First-principles data

When W2Fe21C6 in Fm-3m is calculated with G₀W₀@PBEsol, the inelastic lifetime τ of 2 eV electrons from PBEsol-based G0W0 is 3.4 fs, the PBEsol+G₀W₀ inelastic mean free path (IMFP) of 2 eV electrons is 0.4 nm, the PBEsol+G₀W₀ inelastic mean free path (IMFP) of 5 eV electrons is 0.3 nm, the τ_h at 2 eV (G₀W₀, PBEsol starting point) is 3.0 fs, the hole inelastic mean free path at 2 eV (G0W0 on top of PBEsol) is 0.3 nm and the majority-to-minority electron IMFP ratio λ↑/λ↓ at 2 eV from G₀W₀ with a PBEsol starting point is 4.2.